Calculated properties

## Cs2TaOBr5 [I4mm], same cell size and shape as Cs2TaOCl5
TASK results
harmonic average of the effective mass of holes over crystal directions: 1.262 m_e

## SnZnS2 [P63mc]
r²SCAN+rVV10 results
harmonic average of the effective mass of holes over crystal directions: 0.649 m_e

## BaSrAlTaO6 [F-43m]
LDA results
harmonic average of the effective mass of holes over crystal directions: 1.124 m_e
Γ-point frequency of the computational cell's topmost phonon branch: 835.0 1/cm

## SnGeSi6 [I-4], +2.4% biaxial strain in the (100) plane
TASK results
harmonic average of the effective mass of holes over crystal directions: 0.168 m_e

## ScBiS3 [P21/m]
r²SCAN+rVV10+SOC results
harmonic average of the effective mass of holes over crystal directions: 0.554 m_e

## CaSn2Te3 [P-3m1], (0001)-plane biaxial strain: +2%, cell clamped out of plane
r2SCAN results
harmonic average of the effective mass of holes over crystal directions: 0.153 m_e
ΔE vs. the undeformed cell: 7.321 meV/atom
average in-plane normal stress (+ tensile, − compressive): 1.746 GPa

## Cu2GaScS4 [I-42m]
LDA results
harmonic average of the effective mass of holes over crystal directions: 1.083 m_e

## C2H6Zn [P21/c], at a pressure of 6 GPa
r²SCAN+D3(BJ) results
harmonic average of the effective mass of holes over crystal directions: 1.447 m_e

## SrMgC4 [Cmmm]
r2SCAN results
harmonic average of the effective mass of holes over crystal directions: 1.364 m_e

## CsRbZnTe [F-43m]
PBEsol results
harmonic average of the effective mass of holes over crystal directions: 0.791 m_e
G_VRH: 6.95 GPa
Hill-averaged Young's modulus: 17.87 GPa
second-order elastic constant C11: 18.75 GPa
second-order elastic constant C12: 11.52 GPa

## Ca2ZnAs2 [Cmc21]
r2SCAN results
harmonic average of the effective mass of holes over crystal directions: 0.312 m_e
Γ-point frequency of the computational cell's topmost phonon branch: 259.7 1/cm

## AgS2TaO7 [Cmcm], (100)-plane biaxial strain: +1.6%, cell clamped out of plane
r²SCAN+D3(BJ) results
harmonic average of the effective mass of holes over crystal directions: 3.943 m_e

## RbMgBiBr6 [P312]
LAK results
harmonic average of the effective mass of holes over crystal directions: 3.635 m_e

## MgZn5SSe5 [Pm]
r2SCAN results
harmonic average of the effective mass of holes over crystal directions: 0.341 m_e

## N [Cmcm], at a pressure of 4.5 GPa
r²SCAN+D3(BJ) results
remark: doubtful
harmonic average of the effective mass of holes over crystal directions: 2.907 m_e

## PbH3BrClF [Pnma]
r²SCAN+rVV10 results
harmonic average of the effective mass of holes over crystal directions: 2.514 m_e

## ordered Cs0.5Rb0.5ZnSb [P-3m1]
LDA results
harmonic average of the effective mass of holes over crystal directions: 0.059 m_e

## SnGe2Se6 [C2/c]
PBEsol results
harmonic average of the effective mass of holes over crystal directions: 0.369 m_e
G_VRH: 10.98 GPa
Hill-averaged Young's modulus: 27.53 GPa
ν_VRH: 0.253
isotropic aggregate V_P: 2.598 km s⁻¹

## Ca2SnI6 [R-3m]
r²SCAN+rVV10 results
remark: doubtful
harmonic average of the effective mass of holes over crystal directions: 1.828 m_e

## SrAuO2 [C2/m], -0.5% uniaxial strain along [010]
mBJ results
harmonic average of the effective mass of holes over crystal directions: 0.890 m_e

## C16H11BrO [P21/c], at 2 GPa
r²SCAN+D3(BJ)-ATM results
harmonic average of the effective mass of holes over crystal directions: 2.988 m_e

## CH4P2O [P-421m], at a pressure of 3 GPa
r²SCAN+rVV10 results
harmonic average of the effective mass of holes over crystal directions: 1.016 m_e

## Cs2AuI [R-3m]
vdW-DF2 results
remark: doubtful
harmonic average of the effective mass of holes over crystal directions: 1.534 m_e

## C8H26Al2N4 [P-1], (001) in-plane biaxial strain of -1%
rVV10 results
remark: doubtful
harmonic average of the effective mass of holes over crystal directions: 3.057 m_e

## Zn2Mg2SeTe3 [R3m]
PBEsol results
harmonic average of the effective mass of holes over crystal directions: 0.264 m_e
G_VRH: 16.93 GPa
Hill-averaged Young's modulus: 45.12 GPa
second-order elastic constant C11: 73.57 GPa
second-order elastic constant C12: 32.82 GPa

## Cs2GeClBr5 [I4mm]
TASK results
remark: doubtful
harmonic average of the effective mass of holes over crystal directions: 1.743 m_e

## AlBSb2 [I-42d]
HSE06 results
harmonic average of the effective mass of holes over crystal directions: 0.340 m_e
mixing energy relative to AlSb and BSb in the P42/mnm structure: 198.6 meV/atom

## CH2ClI [Pna21], at a pressure of 2 GPa
r²SCAN+D4 results
harmonic average of the effective mass of holes over crystal directions: 1.674 m_e

## BaAgBiS3 [P21/m]
rev-vdW-DF2 results
remark: doubtful
harmonic average of the effective mass of holes over crystal directions: 1.462 m_e

## K4HgP2 [R-3m]
r2SCAN results
remark: doubtful
harmonic average of the effective mass of holes over crystal directions: 2.424 m_e

## ordered Cs0.5Na0.5O [C2/c]
LAK results
harmonic average of the effective mass of holes over crystal directions: 2.848 m_e

## ordered Fr3OI0.5Br0.5 [P-6m2]
r²SCAN+D3(BJ)-ATM results
remark: doubtful
harmonic average of the effective mass of holes over crystal directions: 4.191 m_e